Computed values

DFT (r2SCAN) gives intermetallic TiAl (C2/m, No. 12) a calculated density of 3.86 g cm⁻³, an E<sub>hull</sub> (compound itself excluded from the hull) of 25 meV atom⁻¹, an E<sub>coh</sub> per atom of 4.56 eV/atom and a density of states at the Fermi level of 0.61 per eV per atom. When TiAl (L1_0, P4/mmm) is measured, the cohesive energy is 4.51 eV per atom. When TiAl (γ, P4/mmm) is measured, the density is 3.83 g/cm³.
DFT-PBEsol gives intermetallic Eu<sub>2</sub>Pd<sub>3</sub> (Immm, No. 71) a calculated density of 9.761 g cm⁻³, a mean distance to the closest neighbouring atom of 2.771 Å, a lattice parameter a of 4.535 Å, a unit-cell edge length b of 5.512 Å, a cell length c of 8.482 Å and an average distance from the Eu site to its 15 nearest neighbors of 3.313 Å.